{"formula": "interface of LaScO3 with PbZr0.5Sn0.5O3 grown on BaSnO3(001)", "xc": "a dielectric-dependent hybrid with spin–orbit coupling", "Ev(LaScO3) - Ev(PbZr0.5Sn0.5O3) [eV]": -0.636, "computed bandgap of LaScO3 [eV]": 6.044, "computed bandgap of PbZr0.5Sn0.5O3 [eV]": 3.336}
{"formula": "interface of In0.125Al0.75Ga0.125N with Al0.125Ga0.875N grown on GaN(0001)", "xc": "HSE06 with spin–orbit coupling", "remark": "this method failed a lab check: barrier for holes", "Ev(In0.125Al0.75Ga0.125N) - Ev(Al0.125Ga0.875N) [eV]": -0.280}
{"formula": "La0.5Bi0.5ScO3/BaTiO3 on Ca0.5Pb0.5Zr0.75Ti0.25O3(001)", "xc": "a dielectric-dependent hybrid with spin–orbit coupling", "Ev(La0.5Bi0.5ScO3) - Ev(BaTiO3) [eV]": 0.636, "computed bandgap of La0.5Bi0.5ScO3 [eV]": 3.833, "computed bandgap of BaTiO3 [eV]": 3.146}
{"formula": "interface of β-AlGaO3 with β-Ga2O3 grown on β-AlGaO3(010)", "xc": "a dielectric-dependent hybrid with spin–orbit coupling", "remark": "this method failed a lab check: barrier for holes", "Ev(β-AlGaO3) - Ev(β-Ga2O3) [eV]": -0.0182}
{"formula": "interface of In0.5625Ga0.4375P0.375Sb0.625 with Al0.3125Ga0.6875P0.0625Sb0.9375 grown on GaSb(110)", "xc": "HSE06 with spin–orbit coupling", "Ev(In0.5625Ga0.4375P0.375Sb0.625) - Ev(Al0.3125Ga0.6875P0.0625Sb0.9375) [eV]": -0.088, "computed bandgap of Al0.3125Ga0.6875P0.0625Sb0.9375 [eV]": 0.955}
{"formula": "AlN/In0.0625Al0.6875Ga0.25N on AlN(10−10)", "xc": "HSE06 with spin–orbit coupling", "remark": "this method failed a lab check: barrier for holes", "Ev(AlN) - Ev(In0.0625Al0.6875Ga0.25N) [eV]": -0.469}
{"formula": "interface of In0.0625Al0.9375As0.4375Sb0.5625 with CdSe grown on CdSe(110)", "xc": "HSE06 with spin–orbit coupling", "Ev(In0.0625Al0.9375As0.4375Sb0.5625) - Ev(CdSe) [eV]": 1.066, "computed bandgap of In0.0625Al0.9375As0.4375Sb0.5625 [eV]": 1.440, "computed bandgap of CdSe [eV]": 1.387}
{"formula": "β-Ga2O3/β-In0.5Ga1.5O3 on β-In0.25Ga1.75O3(001)", "xc": "a dielectric-dependent hybrid with spin–orbit coupling", "remark": "this method failed a lab check: barrier for holes", "Ev(β-Ga2O3) - Ev(β-In0.5Ga1.5O3) [eV]": -0.00428}
{"formula": "interface of KNb0.75Sb0.25O3 with PbTiO3 grown on PbTiO3(001)", "xc": "a dielectric-dependent hybrid with spin–orbit coupling", "Ev(KNb0.75Sb0.25O3) - Ev(PbTiO3) [eV]": -1.322, "computed bandgap of KNb0.75Sb0.25O3 [eV]": 3.302, "computed bandgap of PbTiO3 [eV]": 2.467}
{"formula": "interface of Al0.5625Ga0.4375As0.625P0.0625Sb0.3125 with Hg0.125Mg0.875S0.125Se0.875 grown on Hg0.4375Cd0.5625S(110)", "xc": "HSE06 with spin–orbit coupling", "Ev(Al0.5625Ga0.4375As0.625P0.0625Sb0.3125) - Ev(Hg0.125Mg0.875S0.125Se0.875) [eV]": 1.690, "computed bandgap of Al0.5625Ga0.4375As0.625P0.0625Sb0.3125 [eV]": 1.333, "computed bandgap of Hg0.125Mg0.875S0.125Se0.875 [eV]": 2.697}
{"formula": "interface of LaScO3 with SrZr0.5Hf0.5O3 grown on SrZrO3(001)", "xc": "a dielectric-dependent hybrid with spin–orbit coupling", "Ev(LaScO3) - Ev(SrZr0.5Hf0.5O3) [eV]": 0.542, "computed bandgap of LaScO3 [eV]": 6.090, "computed bandgap of SrZr0.5Hf0.5O3 [eV]": 6.172}
{"formula": "interface of AlN with Al0.125Ga0.875N grown on GaN(0001)", "xc": "HSE06 with spin–orbit coupling", "remark": "this method failed a lab check: barrier for holes", "Ev(AlN) - Ev(Al0.125Ga0.875N) [eV]": -0.398}
{"formula": "interface of Ge with Al0.1875Ga0.8125As0.875P0.125 grown on Ge(110)", "xc": "HSE06 with spin–orbit coupling", "Ev(Ge) - Ev(Al0.1875Ga0.8125As0.875P0.125) [eV]": 0.742, "computed bandgap of Ge [eV]": 0.716, "computed bandgap of Al0.1875Ga0.8125As0.875P0.125 [eV]": 1.618}
{"formula": "interface of MgTe with InAs0.3125Sb0.6875 grown on CdS0.1875Te0.8125(110)", "xc": "HSE06 with spin–orbit coupling", "remark": "a layer has next to no gap", "Ev(MgTe) - Ev(InAs0.3125Sb0.6875) [eV]": -1.40, "computed bandgap of MgTe [eV]": 3.03, "computed bandgap of InAs0.3125Sb0.6875 [eV]": -0.0900}
{"formula": "AlAs/GaP0.6875Sb0.3125 on GaAs(001)", "xc": "HSE06 with spin–orbit coupling", "Ev(AlAs) - Ev(GaP0.6875Sb0.3125) [eV]": -0.744, "computed bandgap of AlAs [eV]": 1.971, "computed bandgap of GaP0.6875Sb0.3125 [eV]": 1.456}
{"formula": "interface of LaLuO3 with LaScO3 grown on BaSnO3(001)", "xc": "a dielectric-dependent hybrid with spin–orbit coupling", "Ev(LaLuO3) - Ev(LaScO3) [eV]": 0.273, "computed bandgap of LaLuO3 [eV]": 6.608, "computed bandgap of LaScO3 [eV]": 6.044}